First-principles data

When Pr2Te4O11 in No. 15 is calculated with BLYP, the formation energy from the elements is -1.8 eV per atom.